{"formula": "Rb3Li2PdF9", "sg": "P-3m1", "xc": "r²SCAN", "ΔE_hull [meV per atom]": 18, "crystal binding energy relative to isolated atoms [eV per atom]": 3.77, "crystal density [g/cm3]": 4.05}
{"formula": "SrSnS2", "sg": "P21/c", "xc": "r²SCAN+rVV10 shifted to the HSE06 gap", "static index of refraction (electronic only)": 2.76, "ε_inf": 7.61, "589 nm refractive index": 3.38, "long-wavelength refractive-index anisotropy": 0.066, "Δn at 589 nm": 0.322, "energy at which direct absorption first reaches 1 per micrometre [eV]": 2.04}
{"formula": "Y2MgPdO5", "sg": "P21", "xc": "r²SCAN", "crystal density [g/cm3]": 5.37, "energy above the lowest-energy combination of other phases [meV per atom]": 92, "crystal binding energy relative to isolated atoms [eV per atom]": 5.99}
{"formula": "BiGaO2S", "sg": "P4mm", "xc": "r²SCAN with spin–orbit coupling", "intrinsic thermopower at 900 K [μV K⁻¹]": -477}